With r2SCAN+rVV10 with HSE06 band edges, we obtain for O on P's site in K2Mg2AsP (space group P4mm) a number of unpaired electrons per defect of charge +1 of 0.00 and a number of unpaired electrons per defect of charge 0 of 1.
With r2SCAN with HSE06 band edges, we obtain for Co on Zn's site in ZnSc2O4 (space group Fd-3m) (remark: further charges may be stable) a number of unpaired electrons per defect of charge +2 of 5, a number of unpaired electrons per defect of charge +1 of 4, a number of unpaired electrons per defect of charge 0 of 3 and a number of unpaired electrons per defect of charge -1 of 2.
With r2SCAN with HSE06 band edges, we obtain for a vacancy on the sulfur sublattice (V_S) in ordered AgIn0.5Ga0.5S2 (space group I-4) a number of unpaired electrons per defect of charge +2 of 0.00, a number of unpaired electrons per defect of charge 0 of 0.00 and a number of unpaired electrons per defect of charge -1 of 1.
With r2SCAN with HSE06 band edges, we obtain for a vanadium substitutional on silicon in CSi (space group P3m1) (1b site (1/3, 2/3, 0.6)) a number of unpaired electrons per defect of charge +1 of 0.00, a number of unpaired electrons per defect of charge 0 of 1 and a number of unpaired electrons per defect of charge -1 of 2.